Computed values

Calculations on CsBeBr₃ (C2/m) with PET-OMat-S (machine-learned potential) yield a unit cell volume of 726.2 Å³ and a number of formula units Z of 4.
Calculations on NaGaO₂ (sodium gallate) (I-42d) with DFT (LDA) (remark: doubtful: it relaxed to a cell whose proportions differ from the given one's by over 8%) yield a unit cell volume of 197.6 Å³ and a number of formula units Z of 4.
With PET-OMat-S (machine-learned potential), we obtain for Ti₈Mo₂NiPt (I4/mmm) a volume of the conventional unit cell of 379.6 Å³ and a number of atoms in the cell of 24.
With DFT-r2SCAN, we obtain for ZrBi2 (I4/mcm) a volume of the conventional unit cell (Z = 4) of 320.6 Å³.
With r²SCAN+U, we obtain for elpasolite Rb₂NaCuF₆ a volume of the conventional unit cell (Z = 4) of 582.8 Å³.
With r²SCAN+U, we obtain for Cr5Nb2W2O18 (P-421m) a conventional cell volume (Z = 2) of 577.3 Å³ and a volume per atom of 10.69 Å³.
With SevenNet-0+D3(BJ) (machine-learned potential), we obtain for Cs₃F₂I (P-3m1) a volume of the conventional unit cell of 210.9 Å³ and a number of formula units Z of 1.
Calculations on Zr3Pt3Al2Ga (Amm2) with PET-OMAD-S (machine-learned potential) yield a volume of the unit cell of 312.7 Å³ and a number of formula units Z of 2.
With r²SCAN+rVV10, we obtain for BiSbTe (P4/nmm) a unit-cell volume of 201.7 Å³ and a number of formula units Z of 2.
With DFT-r2SCAN, we obtain for Zr₄Ni₅Au₃Sn₄ (P-43m) a cell volume (16 atoms) of 273.7 Å³.
Calculations on SnSTe (P3m1) with r²SCAN+D3(BJ) yield a volume of the unit cell of 164.3 Å³ and a number of formula units Z of 2.
Calculations on VNb2Pt2S10 (P-3m1) with rev-vdW-DF2 yield a volume of the unit cell of 283.0 Å³ and a number of atoms in the cell of 15.
Calculations on PbSn₄S₅ (I4/mmm) with DFT-PBEsol yield a conventional cell volume of 480.9 Å³, a number of atoms in the cell of 20 and a volume per atom of 24.05 Å³.
With r²SCAN+rVV10, we obtain for KZnAs (P63/mmc) a unit cell volume of 154.1 Å³ and a number of formula units Z of 2.
With rev-vdW-DF2, we obtain for wurtzite CdSe (P63mc) a unit cell volume of 116.1 Å³ and a number of formula units Z of 2.
With PET-OMat-S (machine-learned potential), we obtain for Fe2PtNi (I4/mmm) a unit cell volume (Z = 2) of 100.9 Å³.
Calculations on PtPbCSn (P3m1) with DFT-PBE yield a volume of the unit cell of 174.2 Å³ and a number of atoms in the cell of 8.
With r²SCAN+U+rVV10, we obtain for 4H-BaMnO3 (P63/mmc) a cell volume of 251.6 Å³ and a number of formula units Z of 4.
Calculations on CrCo₃Tl₂Se₄ (P-4m2) with rev-vdW-DF2 (remark: doubtful) yield a unit-cell volume of 202.3 Å³ and a number of atoms in the cell of 10.
Calculations on Ti₂CO (P4/mmm) with WC yield a unit-cell volume of 38.94 Å³ and a number of atoms in the cell of 4.
With DFT-PBE, we obtain for TiTaWMo (Cmm2) a volume of the conventional unit cell (Z = 2) of 132.1 Å³.
With HISS+SOC, we obtain for Sc₂AuAl (P4/mmm) a unit cell volume of 77.94 Å³ and a number of formula units Z of 1.
With r²SCAN+rVV10, we obtain for Be(OH)F (P212121) a cell volume V (Z = 4) of 132.6 Å³.
Calculations on Th3P4-type Th₃Sb₄ with r²SCAN+rVV10 yield a volume of the conventional unit cell of 836.6 Å³ and a number of atoms in the cell of 28.